Simulation summary

Ho2Ni2Bi in Cmmm | r²SCAN | density ρ: 10.58 g/cm3 | energy above the lowest-energy combination of other phases: 84 meV per atom | density of states at the Fermi level: 0.54 per eV per atom
TmNiGa in Pnma, (100) surface, ending in Tm over Ga | r²SCAN | outward displacement of the outermost Tm atoms relative to the slab centre: -0.26 Å
BaLaCuSe2S in Cmcm | r2SCAN+rVV10 | square root of the a-axis mean-square displacement of Cu at 298 K: 0.179 Å | b-axis RMS displacement of Cu at 298 K: 0.123 Å | rms displacement of Cu along c at 298 K: 0.107 Å | square root of the a-axis mean-square displacement of Se at 298 K: 0.091 Å | b-axis RMS displacement of Se at 298 K: 0.095 Å | rms displacement of Se along c at 298 K: 0.103 Å
WAlO4 in C2/m, monoclinic, ε_biax = +2% in the (001) plane | r²SCAN | lowest Γ-point phonon frequency excluding acoustic modes (imaginary reported as negative): 146.6 cm⁻¹
Ag2Al2SeS3 in C2, monoclinic, vanadium dopant on an Al site, at the allowed chemical potentials that minimize its formation energy | r2SCAN with HSE06 band edges | energy of defect formation with the Fermi level at the gap centre: 0.71 eV
La2CuAg3 in Pmm2, orthorhombic | r²SCAN | ΔHf: -0.25 eV per atom
CdAl4Sb4S in R3m | PBEsol | volume: 28.4 Å^3/atom
TbScSb in P4/nmm, tetragonal | r2SCAN+rVV10 | 11 component of the elastic stiffness tensor in Voigt notation: 125 GPa | 12 component of the elastic stiffness tensor in Voigt notation: 61.1 GPa | 13 component of the elastic stiffness tensor in Voigt notation: 39.2 GPa | 33 component of the elastic stiffness tensor in Voigt notation: 162 GPa | 44 component of the elastic stiffness tensor in Voigt notation: 42.5 GPa | 66 component of the elastic stiffness tensor in Voigt notation: 69.8 GPa